Simulation summary

- hexagonal Ga2Cu2ZrHf [P-6m2]: r²SCAN field gradient Vzz (Hf) -14.4 ×10²¹ V/m², field gradient's asymmetry (Hf) 0.00, quadrupole coupling size (Hf) 1173 MHz, highest NQR line (Hf) 251 MHz, field gradient Vzz (Zr) -8.84 ×10²¹ V/m², field gradient's asymmetry (Zr) 0.00
- orthorhombic Ir2W [Pnma]: r²SCAN net magnetic moment 0.00 μB per atom
- rhombohedral ZrSeH2 [R3m]: r²SCAN hole mass (harmonic mean over directions) 2.784 m_e
- non-crystalline WIrB (atomic ratio W:Ir:B = 50:10:40): r²SCAN (remark: a learned potential made the glass; this method failed its lab check) total thermal conductivity (100 K) 1.74 W/(m K), total thermal conductivity (150 K) 2.47 W/(m K), total thermal conductivity (200 K) 3.17 W/(m K), total thermal conductivity (250 K) 3.87 W/(m K), total thermal conductivity (400 K) 6.02 W/(m K), total thermal conductivity (500 K) 7.48 W/(m K)
- tetragonal Co2Mn2C [P4/mmm]: r²SCAN volume 11.4 Å³ per atom
- ZrNb2Pt [Ama2], at 1.5 GPa: r2SCAN-L density of states within about 0.2 eV of the Fermi level 0.670 states/eV per atom
- hexagonal LaSi2 (lanthanum disilicide) [P6/mmm]: r²SCAN width of hyperbolic range 0.00 eV, mean interband ε2 from 800 to 2500 nm 37
- rock-salt SrS [Fm-3m]: r2SCAN+rVV10 (remark: without LO-TO splitting) highest zone-center phonon frequency 191 cm⁻¹ [expt.: zone-centre TO phonon = 185 cm⁻¹]